Calculated properties

[HSE06+D3] Ge₂S₃H₂ (No. 148), at 6 gigapascals: lattice parameter along the a axis = 8.970 Å, lattice constant c = 20.06 Å, mass per unit volume = 3.471 g/cm3, average distance from each atom to its closest neighbor = 1.800 Å, min. H–1NN distance = 1.492 Å, d_max from H to its first coordination shell = 1.517 Å
[r2SCAN meta-GGA] La₂Bi₇O₁₄ (No. 1): mh* (17° from b*) = 2.4 mₑ, hole effective mass at 10 degrees from the crystallographic a direction = 6.0 mₑ, effective mass of holes at 2° to the ab-plane normal = 40 mₑ
[PET-OMAD-S (machine-learned potential)] Cd2V2O7 (C2/m): lowest optical-branch frequency at the BZ center (negative for an imaginary mode) = 78.29 cm⁻¹
[r2SCAN meta-GGA] SrCa₈Ag₂ (No. 12): cell volume per atom = 38.5 A^3/atom
[r2SCAN+U] BaLa₃Mn₄O₁₂ (No. 229): EFG asymmetry parameter η at the Mn site = 0.00, size of the Mn NMR quadrupolar coupling CQ = 5.94 MHz, Mn NQR frequency ν_NQR (highest line) = 1.78 MHz, EFG Vzz (O) = 7.42 ×10²¹ V/m², EFG asymmetry parameter η at the O site = 0.20, size of the O NMR quadrupolar coupling CQ = 4.59 MHz
[r2SCAN+U+rVV10] CsFe₁₂Si₁₆O₄₈ (No. 1): magnetic moment per atom = 0.01 μB per atom
[WC] MgYPdAu, film, in (110) orientation,, about 12 Å thick, with silver in place of the outermost gold: E_vac − EF = 3.04 eV
[r2SCAN meta-GGA] Y₂NiAg₃ (No. 25): DOS(EF) = 0.71 per eV per atom
[r2SCAN+rVV10] C6H14ClNO3Zn (P-1): electron effective mass = 1.70 mₑ
[r2SCAN meta-GGA] Sc₃Au₂Zn₉ (No. 71): DOS at the Fermi level (SOC included) = 0.49 per eV per atom
[r2SCAN with spin–orbit coupling] SrVH₂O (No. 140): m_orb(V) for M ∥ c = -0.020 μB, orbital moment μL of V for spins parallel to the a axis = -0.023 μB
[r2SCAN meta-GGA] ZrPdGa (No. 187): R(450 nm) = 48 %, R(550 nm) = 50 %, R(633 nm) = 51 %, R(650 nm) = 52 %
[HSE06 hybrid DFT] KMnF₂Cl₂ (No. 123): largest single-site spin moment (m_max) = 3.981 μB
[r2SCAN meta-GGA] CsRb2I3 (P-3m1): electron effective mass = 0.35 mₑ
[r2SCAN meta-GGA] LaPtZn₂Si (No. 44): ε2^inter(0.5 eV) = 36, ε2^inter(0.75 eV) = 38, ε2^inter(1 eV) = 34, ε2^inter(1.25 eV) = 25, ε2^inter(1.5 eV) = 21, ε2^inter(2 eV) = 12
[r2SCAN+rVV10] α-MoGe₂(101) grown on pyrochlore Gd₂Ti₂O₇(110) (remark: this method failed a lab check: work of separation): W_sep = 1.22 J/m2